Cu2 Pd3 Y3 in Cmcm, orthorhombic was studied in r2SCAN, where its number of electrons in occupied 4d states per Y atom equals 2.0, its DOS-weighted average of E − EF over occupied Y 4d states equals -2.33 eV, its number of electrons in occupied 4d states per Pd atom equals 9.4, its DOS-weighted average of E − EF over occupied Pd 4d states equals -3.23 eV, its number of electrons in occupied 3d states per Cu atom equals 9.7 and its DOS-weighted average of E − EF over occupied Cu 3d states equals -3.11 eV.

Within r2SCAN, Ba1 Cu1 Mg2 in Cmcm, orthorhombic is found to have an imaginary part of the interband dielectric function at 0.5 eV of 70, an imaginary part of the interband dielectric function at 0.75 eV of 46, an imaginary part of the interband dielectric function at 1 eV of 30, an imaginary part of the interband dielectric function at 1.25 eV of 22, an imaginary part of the interband dielectric function at 1.5 eV of 16 and an imaginary part of the interband dielectric function at 2 eV of 18.

C1 N1 V1 Zr1 in R3m, rhombohedral (uniaxially strained by -1% along [0001]) was studied in PBEsol, where its cell volume per atom equals 10.3 Å³/atom.

Cu1 Ni1 Sb2 Sr2 in P-6m2, hexagonal was studied in r2SCAN+rVV10, where its ΔEf equals -0.77 eV atom⁻¹.

Within r2SCAN, Ga1 Sn3 Sr4 in Pmm2, orthorhombic is found to have a number of electrons in occupied 5p states per Sn atom of 3.6 and a DOS-weighted average of E − EF over occupied Sn 5p states of -1.94 eV.

Within r2SCAN+U, Co1 Ga1 O6 Te1 in P42nm, tetragonal (T = 300 K) is found to have a median heat-carrier MFP of 110 nm, a thermal-conductivity-weighted median phonon group velocity of 4.3 km s⁻¹ and a median lifetime of heat-carrying phonons of 20 ps.

Within r2SCAN+U+rVV10, FeGaCl6 in Cm is found to have a magnetic moment per atom of 0.00 Bohr magnetons per atom.

Within r2SCAN+rVV10 with HSE06 band edges, a R-3m HgIn(10-14)/Pmc21 AlGaN2(110) [wurtzite (10-10)] Schottky contact, coincidence cell 2 (remark: this method failed a lab check: a barrier's change between two metals on one substrate) is found to have an electron barrier height of 2.04 eV and a hole barrier height of 2.35 eV.

Within r2SCAN+U, Ca1 Ni1 O6 Ru1 in C2, monoclinic (T = 300 K) is found to have a median heat-carrier MFP of 18 nm, a thermal-conductivity-weighted median phonon group velocity of 3.2 km s⁻¹ and a median lifetime of heat-carrying phonons of 5.1 ps.

Within PBEsol, C2 Hf3 O1 in P-3m1, trigonal is found to have a density of states within about 0.2 eV of the Fermi energy of 0.290 states/eV per atom, a Hill shear modulus of 136.7 GPa, an E_VRH of 341.1 GPa, an elastic tensor component C11 of 430.0 GPa, an elastic tensor component C12 of 137.7 GPa and an elastic tensor component C13 of 129.9 GPa.

N on O's site in Sn3GeO8 in Immm (site 4h at 0 0.2 0.5) was studied in r2SCAN with HSE06 band edges, where its PL band width W(300 K) for hole capture by the -1 state equals 0.62 eV.

Within r2SCAN+SOC, Co2 Fe3 Pt3 in Immm, orthorhombic is found to have a magnetocrystalline anisotropy coefficient of 5.88 MJ/m³, a magnetocrystalline anisotropy (MCA) of 0.77 meV per magnetic atom, an anisotropy field of 9.5 T, a dimensionless magnetic hardness (κ) of 1.74, an upper bound on (BH)_max of 485 kJ/m³ and a spin magnetization of 1.56 T.

LaPd2Al3 in Cmcm was studied in r2SCAN, where its number of electrons in occupied 5d states per La atom equals 2.2, its DOS-weighted average of E − EF over occupied La 5d states equals -2.03 eV, its number of electrons in occupied 4f states per La atom equals 0.1, its DOS-weighted average of E − EF over occupied La 4f states equals -1.65 eV, its number of electrons in occupied 4d states per Pd atom equals 9.3 and its DOS-weighted average of E − EF over occupied Pd 4d states equals -4.00 eV.

At1 Ba1 Ni1 O6 in C2, monoclinic (T = 600 K) was studied in r2SCAN+U, where its cubic force at classical thermal amplitudes (% of harmonic) equals 22, its percentage contribution of four-phonon processes to the scattering of heat-carrying phonons equals 10 and its percentage of lattice thermal conductivity from wave-like tunnelling equals 12.

B4 O8 U1 in C2/c, monoclinic was studied in r2SCAN+U, where its bulk-to-shear modulus ratio equals 1.40, its longitudinal acoustic velocity equals 7.34 km s⁻¹, its shear-wave speed cs equals 4.44 km s⁻¹, its average sound velocity equals 4.91 km s⁻¹, its characteristic Debye temperature Θ equals 714 K and its lower limit of lattice thermal conductivity equals 2.2 W m-1 K-1.

Au3 O6 Sc1 in P-1, triclinic (temperature: 900, bands: hse06, carriers: electrons, doping: 19) was studied in strained cells' stresses (r2SCAN), where its input longitudinal modulus for the AMSET calculation equals 171 GPa.

Within r2SCAN with HSE06 band edges, Li on Be's site in BeZnGe2As4 in I-4 is found to have an acceptor ionization energy (0/-1) of 0.03 eV and a (0/-1) CTL below the CBM of 1.28 eV.

Ga2 Mn1 in P-1, triclinic (double counting: fixed, bands: r2scan, kelvin: 600) was studied in r2SCAN+DMFT at 600 K with a fixed double counting, where its magnetic-ion contribution to the states at the poorer edge of the DMFT gap (0 if there is no gap or a wide band sets it) equals 0.00 % and its DMFT lasting moment m averaged over the Mn sites equals 2.43 μ_B.

Cs2 O6 Pd1 Po1 in P-3m1, trigonal was studied in r2SCAN, where its energy above the ground-state hull equals 3 meV/atom, its energy of cohesion equals 3.50 eV atom⁻¹, its volumetric mass density equals 5.56 g/cm³ and its formation energy with SOC equals -0.964 eV atom⁻¹.

Within PBEsol, Sr4CaO5 in I4/m is found to have an elastic tensor component C33 of 190.5 GPa, an elastic tensor component C44 of 57.36 GPa, an isotropic Poisson ratio (VRH) of 0.235, a polycrystalline longitudinal sound velocity of 6.128 km s⁻¹, a speed of sound (shear waves, polycrystal) of 3.608 km s⁻¹ and a Debye temperature (elastic) of 469.9 K.

Bi2 O6 Sn1 Sr1 in R3, rhombohedral was studied in r2SCAN, where its energy above the ground-state hull equals 87 meV/atom, its energy of cohesion equals 4.46 eV atom⁻¹, its volumetric mass density equals 7.65 g/cm³ and its formation energy with SOC equals -1.701 eV atom⁻¹.

C1 Mo2 N2 Ta1 in Cm, monoclinic was studied in HSE06 (remark: doubtful: it includes the strain energy of another functional's geometry), where its ΔEf equals -0.58 eV atom⁻¹.

Within r2SCAN with HSE06 band edges, Cr at the Ga position (CrGa) in CuAu-ordered InGaP2 in P-4m2, tetragonal is found to have a ZPL (h⁺ capture at q = -1) of 0.96 eV, a reorganization energy for hole capture by the q = -1 defect of 0.17 eV, a mean phonon energy of the q → q + 1 hole-capture transition with q = -1 of 29 meV, a lower bound to the Huang-Rhys S factor for hole capture at a centre in charge state -1 of 5.8, a classical hole capture barrier from the configuration coordinate diagram (initial charge -1) of 0.95 eV and a PL peak position for radiative hole capture by the -1 charge state of 0.80 eV.

Within r2SCAN shifted to the HSE06 gap+SOC, Bi1 K1 O8 S2 in R32, rhombohedral is found to have a no(589 nm) of 1.78 and a refractive index n in the crystallographic c direction at λ = 589 nm of 1.83.

AlNbCN in C2/m was studied in r2SCAN, where its ΔEf equals -0.73 eV atom⁻¹.

Within r2SCAN+D3(BJ), a nanosheet of zinc indium selenide (ZnIn2Se4) in P3m1, trigonal (number of layers: 2) is found to have a cleavage energy of 0.61 J/m^2.

Within r2SCAN+rVV10, C10H11NO8Zn in P21, monoclinic is found to have an electron effective mass along a of 0.84 m₀ and an electron effective mass me* along the b direction of 33 m₀.

Within MACE-MPA-0 (machine-learned potential), Cl4 K1 Rb2 Tl1 in P2/m, monoclinic is found to have a lowest zone-center optical phonon frequency (negative if imaginary) of 26.71 cm-1.

Within r2SCAN, LaScAu4Al2 in R-3m is found to have a C_abs/V of a small sphere in water (400–700 nm) of 23 μm²/μm³ and a C_abs/V of a small sphere in water (700–1350 nm) of 4.6 μm²/μm³.

Within r2SCAN+rVV10 with HSE06 band edges, O on P's site in Ca8AsP3I4 in R-3m (in the growth that favours it most) (remark: further charges may be stable) is found to have a defect formation energy with EF halfway between the VBM and CBM of 0.80 eV.

KMg4Sb3 in P4/mmm was studied in MS0, where its conduction-band effective mass equals 0.40 m₀.

Within r2SCAN+rVV10, Pb1 Te1 Y2 in R-3m, rhombohedral is found to have a magnetic moment per atom of 0.00 Bohr magnetons per atom.